First-principles data

At the optB86b-vdW level, Ti₂SrSi₂ (P3̄m1, no. 164) (remark: another spin order may be lower) shows a net moment per formula unit of 1.67 μB.
According to r2SCAN meta-GGA, Zr₃P (I4̄, no. 82) has a net moment per formula unit of 0.00 μB.
At the BEEF-vdW level, Ni₃Rh₂ (Immm, no. 71) (remark: doubtful) shows a net moment per formula unit of 3.07 μB.
At the r2SCAN meta-GGA level, NaAgY2S4 (R-3m) shows a net moment per formula unit of 0.00 μB.
According to r²SCAN+U+rVV10, VRb₂I₄Cl₂ (C2/m, no. 12) (remark: the magnetic order is undecided) has a net moment per formula unit of 0.00 μB.
At the r2SCAN meta-GGA level, SnGe₂O₆ (C2, no. 5) shows a net moment per formula unit of 0.00 μB.
At the HSE06 hybrid DFT level, Co₈W₃Mo (P4̄m2, no. 115) (remark: another spin order may be lower) shows a net moment per formula unit of 17.69 μB.
At the r2SCAN meta-GGA level, Pt7I8Br6 (P1) shows a net moment per formula unit of 0.00 μB.
According to PBE+U, RbVO2F2 (Pnma) has a net moment per formula unit of 0.00 μB.
According to DFT-LDA, Ni₂PtFe (R3̄m, no. 166) (remark: another spin order may be lower) has a net moment per formula unit of 4.18 μB.
According to rev-vdW-DF2, Cu₄NaSb₂ (R3̄m, no. 166) has a net moment per formula unit of 0.00 μB.
At the HSE06 hybrid DFT level, Zn₂AuEuGe (Fmm2, no. 42) (remark: another spin order may be lower) shows a net moment per formula unit of 7.07 μB.